Calculations on CsAsCl₄ in P2₁ with r2SCAN+rVV10 yield a hole mass along the b-axis of 1.4 m₀, a hole eff. mass (7° from [101]) of 8.3 m₀ and a hole eff. mass (7° from [101̄]) of 49 m₀. With DFT (r2SCAN), we obtain for Fr₃Mg₂F₇ in I4/mmm an effective mass of holes in the a–b plane of 1.9 m₀. Calculations on Sr2CaAs2 in Ibam with r2SCAN+rVV10 yield a hole mass along the b-axis of 0.40 m₀, a hole eff. mass (c direction) of 0.57 m₀ and a hole eff. mass (a direction) of 5.5 m₀. With r2SCAN+U+rVV10, we obtain for RbBa₂Cr₂Cl₁₁ in I4/mmm an effective mass of holes in the a–b plane of 4.8 m₀ and a hole eff. mass (c direction) of 1.5 m₀. With r2SCAN+rVV10, we obtain for Cs₃LaDy₂Se₆ in C2/m a hole eff. mass (a direction) of 0.66 m₀, a hole mass along the b-axis of 0.66 m₀ and a hole effective mass mh* normal to the (001) plane of 4.1 m₀. Calculations on C₁₂H₁₂N₂O₄ in P1̄ with r2SCAN+rVV10 yield a hole eff. mass (12° from [11̄0]) of 15 m₀ and a hole eff. mass (22° from [111̄]) of 38 m₀. With r2SCAN+rVV10, we obtain for C18H17NO in P-1 a mh at 8° to [001] of 5.5 m₀, a hole eff. mass (9° from bc-plane normal) of 11 m₀ and a mh* (3° from b*) of 31 m₀. Calculations on Y₄O₄Te₃ in Amm2 with DFT (r2SCAN) yield a hole mass along the b-axis of 0.22 m₀, a hole eff. mass (a direction) of 0.56 m₀ and a hole eff. mass (c direction) of 2.0 m₀. Calculations on Sb₃SBr₇ in Cm with r2SCAN+rVV10 yield a mh at 14° to [001] of 0.84 m₀, a hole mass along the b-axis of 2.6 m₀ and a hole eff. mass (14° from bc-plane normal) of 3.8 m₀. Calculations on SrO₂ in C2/c with DFT (r2SCAN) yield a hole mass 29° off the a-axis of 1.7 m₀, a hole mass along the b-axis of 8.8 m₀ and a m* of holes at 29° from the normal to (001) of 8.9 m₀. With DFT (r2SCAN), we obtain for Zr2O3 in Pnma a hole mass along the b-axis of 0.60 m₀, a hole eff. mass (a direction) of 1.2 m₀ and a hole eff. mass (c direction) of 3.6 m₀. Calculations on SrInTaO5 in C2/c with DFT (r2SCAN) yield a m* of holes at 18° from the normal to (001) of 1.6 m₀, a hole mass 18° off the a-axis of 3.9 m₀ and a hole mass along the b-axis of 7.5 m₀. Calculations on Rb2CuHgF6 in I4/mmm with DFT (r2SCAN) yield an effective mass of holes in the a–b plane of 3.3 m₀ and a hole eff. mass (c direction) of 2.0 m₀. Calculations on KAu(SO₄)₂ in P1̄ with DFT (r2SCAN) yield a hole mass 15° off the a-axis of 1.6 m₀, a hole eff. mass (31° from [11̄1]) of 6.1 m₀ and a hole eff. mass (3° from [11̄1̄]) of 11 m₀. Calculations on K₂Fe₂Cl₇ in C2/m with r2SCAN+U+rVV10 yield a hole eff. mass (a direction) of 22 m₀. With r2SCAN+rVV10, we obtain for Tl₃Tb₂HoTe₆ in C2/m a hole effective mass mh* normal to the (001) plane of 0.16 m₀, a hole eff. mass (a direction) of 0.27 m₀ and a hole mass along the b-axis of 0.27 m₀. With r2SCAN+U+rVV10, we obtain for CoInCl₆ in C2 a hole effective mass along [101] of 1.7 m₀, a hole mass along the b-axis of 6.0 m₀ and a hole effective mass along [101̄] of 19 m₀. Calculations on Pd₂US₄ in I4₁/a with DFT (r2SCAN) yield an effective mass of holes in the a–b plane of 14 m₀ and a hole eff. mass (c direction) of 13 m₀. With r2SCAN+U+rVV10, we obtain for RbCoRuCl₆ in C2 a hole mass 5° off the a-axis of 4.9 m₀, a m* of holes at 5° from the normal to (001) of 28 m₀ and a hole mass along the b-axis of 44 m₀. Calculations on Pa₂O₄S in R3̄m with DFT (r2SCAN) yield an effective mass of holes in the a–b plane of 0.68 m₀ and a hole eff. mass (c direction) of 5.5 m₀. Calculations on LaMg₂TaN₄ in Pmn2₁ with DFT (r2SCAN) yield a hole eff. mass (a direction) of 0.76 m₀, a hole mass along the b-axis of 3.5 m₀ and a hole eff. mass (c direction) of 13 m₀. With r2SCAN+U, we obtain for MnInAlF₆ in P312 an effective mass of holes in the a–b plane of 2.2 m₀ and a hole eff. mass (c direction) of 1.5 m₀. Calculations on C6H6AgNO4 in P21/c with r2SCAN+rVV10 yield a hole mass along the b-axis of 10 m₀ and a hole eff. mass (15° from [101̄]) of 19 m₀. With DFT (r2SCAN), we obtain for Mg₂TiGeN₄ in Pmn2₁ a hole eff. mass (c direction) of 1.2 m₀, a hole eff. mass (a direction) of 1.9 m₀ and a hole mass along the b-axis of 2.7 m₀. With DFT (r2SCAN), we obtain for NaLiLu₂F₈ in Cmcm a hole eff. mass (c direction) of 27 m₀ and a hole mass along the b-axis of 40 m₀. Calculations on Bi₄Al₇CrO₁₈ in P2 with r2SCAN+U yield a m* of holes at 15° from the normal to (001) of 4.5 m₀, a hole mass along the b-axis of 12 m₀ and a hole mass 15° off the a-axis of 14 m₀. Calculations on Ba₂N₂S in C2/c with r2SCAN+rVV10 yield a mh at 8° to [001] of 1.9 m₀, a hole mass along the b-axis of 2.0 m₀ and a hole eff. mass (8° from bc-plane normal) of 13 m₀. With r2SCAN+U+rVV10, we obtain for CsErVBr6 in P312 an effective mass of holes in the a–b plane of 25 m₀. Calculations on MgTiMo(PO₄)₃ in R3c with r2SCAN+U yield an effective mass of holes in the a–b plane of 6.4 m₀ and a hole eff. mass (c direction) of 7.8 m₀. With r2SCAN+rVV10, we obtain for Rb₂US₄ in I4/mmm an effective mass of holes in the a–b plane of 1.1 m₀ and a hole eff. mass (c direction) of 1.3 m₀. With r2SCAN+rVV10, we obtain for C5H4O2N4 in P-1 a m* of holes at 20° from the normal to (001) of 2.6 m₀, a mh* (20° from b*) of 7.5 m₀ and a hole mass 20° off the a-axis of 12 m₀. Calculations on TlSbB₂O₆ in Cc with DFT (r2SCAN) yield a hole mass along the b-axis of 3.1 m₀, a hole mass 16° off the a-axis of 4.8 m₀ and a m* of holes at 16° from the normal to (001) of 6.7 m₀.